r2SCAN+rVV10 run on zinc chloride ZnCl2 in P3121, no. 152 finished: conventional cell volume (9 atoms) = 217.1 Å³
r2SCAN+rVV10 run on WInO4 in Cmmm finished: volume of the conventional unit cell = 143.3 Å³, number of formula units Z = 2
PBEsol run on MnV5B8 in C2 finished: volume of the conventional unit cell (Z = 2) = 229.6 Å³
r2SCAN+D4 run on Li2CdSiS4 in I-4, no. 82 finished: volume of the unit cell = 328.7 Å³, number of formula units Z = 2
PBEsol run on titanium nickel phosphide TiNi5P in P4/mmm, no. 123 finished: cell volume (7 atoms) = 80.02 Å³
r2SCAN run on potassium lanthanum zirconium oxide KLaZr2O6 in Pmm2, no. 25 finished: conventional cell volume = 142.3 Å³, number of atoms in the cell = 10
r2SCAN run on Ti-Mo-Cu compound TiMoCu2 in P-6m2, no. 187 finished: unit-cell volume (4 atoms) = 55.79 Å³, volume per atom = 13.95 Å³
r2SCAN+D3(BJ)-ATM run on bismuthinite (Bi2S3) in Pnma finished: volume of the conventional unit cell (20 atoms) = 504.5 Å³
PBE0 run on Tl6SeI4 in P4/mnc, no. 128 finished: unit-cell volume (22 atoms) = 893.6 Å³, volume per atom = 40.62 Å³
r2SCAN run on Mo-Co compound MoCo8 in I4/mmm, no. 139 finished: volume of the conventional unit cell = 203.9 Å³, number of atoms in the cell = 18, volume per atom = 11.33 Å³
PET-MAD-S 1.6 (machine-learned potential) run on In2ClBr in Amm2 finished: unit-cell volume (8 atoms) = 247.2 Å³
r2SCAN run on ordered Cd0.2Zn0.8Te in R3m, no. 160 finished: volume of the conventional unit cell (hexagonal axes) = 895.2 Å³, number of atoms in the cell = 30
PBEsol run on magnesium cadmium mercury telluride MgCdHgTe3 in Imm2, no. 44 finished: unit cell volume = 407.9 Å³, number of formula units Z = 2, volume per atom = 33.99 Å³
r2SCAN run on SrC6 in P63/mmc finished: volume of the unit cell = 159.2 Å³, number of atoms in the cell = 14
HISS run on Be3ZnS3Te in R3m, no. 160 finished: volume of the conventional unit cell (hexagonal axes) = 418.3 Å³, number of atoms in the cell = 24, volume per atom = 17.43 Å³
HSE06 run on FeAl3O6 in R3 finished: volume of the unit cell (hexagonal axes, Z = 3) = 266.1 Å³